Computed values

The (110) surface of Sr7CuBi2 (Cmc21) was studied in PET-MAD, on structures that it relaxed and DFT didn't (remark: on (110), with the saddle 1.15 eV below the gas), where its N2 dissociation barrier starting from the gas-phase molecule, with energies and relaxed structures from a machine-learned interatomic potential equals 0.00 eV.